We ran MACE-MPA-0 (machine-learned potential) on Co2Pd2Cu3 in Imm2, #44 and found that its volume of the unit cell is 179.8 Å³ and its number of formula units Z is 2.
We ran r2SCAN meta-GGA on CaCl2F12 in P4/nbm, #125 and found that its volume of the unit cell (Z = 2) is 411.3 Å³ and its volume per atom is 13.71 Å³.
We ran HSEsol on HfZrGa in P4/nmm, #129 and found that its volume of the unit cell (6 atoms) is 120.3 Å³ and its volume per atom is 20.04 Å³.
When europium hexaboride (EuB6) in Pm-3m, #221 is calculated with r2SCANh, the volume of the unit cell is 72.03 Å³, the number of formula units Z is 1 and the volume per atom is 10.29 Å³.
We ran DFT (PBE) on In3GaTe4 in I-42m, #121 and found that its volume of the unit cell is 516.9 Å³, its number of formula units Z is 2 and its volume per atom is 32.31 Å³.
When lead zirconate (PbZrO3) in Ima2, #46 is calculated with SevenNet-0 (machine-learned potential), the volume of the unit cell is 325.0 Å³ and the number of atoms in the cell is 20.
We ran DFT (PBEsol) on rock-salt HfC in Fm-3m and found that its volume of the unit cell (Z = 4) is 98.02 Å³.
We ran DFT-LDA on LaIrSi3 in I4mm, #107 and found that its volume of the unit cell is 175.9 Å³ and its number of formula units Z is 2.
We ran DFT-LDA on BaGa2HfO6 in R-3, #148 and found that its volume of the unit cell (hexagonal axes) is 441.6 Å³ and its number of atoms in the cell is 30.
When CsSbO(OH)4 in P-1, #2 is calculated with r2SCAN meta-GGA, the volume of the unit cell (22 atoms) is 275.7 Å³.
We ran r2SCAN+U on BaFe(PO4)2 in C2/m, #12 and found that its volume of the unit cell is 323.5 Å³ and its number of formula units Z is 2.
We ran r2SCAN meta-GGA on Cr4MnGa in C2/m, #12 and found that its volume of the unit cell is 162.7 Å³, its number of formula units Z is 2 and its volume per atom is 13.56 Å³.
We ran r2SCAN meta-GGA on Mg3In2O6 in Pmc21, #26 and found that its volume of the unit cell (44 atoms) is 481.8 Å³ and its volume per atom is 10.95 Å³.
We ran PET-OMat-S (machine-learned potential) on Co3Ni2Si10 in C2/m, #12 and found that its volume of the unit cell is 387.2 Å³, its number of formula units Z is 2 and its volume per atom is 12.91 Å³.
When BaCaSn2O6 in R32 is calculated with r2SCAN meta-GGA, the volume of the unit cell (hexagonal axes) is 403.6 Å³, the number of formula units Z is 3 and the volume per atom is 13.45 Å³.
We ran DFT (PBEsol) on BaSrMg4 in Imm2, #44 and found that its volume of the unit cell is 399.0 Å³ and its number of formula units Z is 2.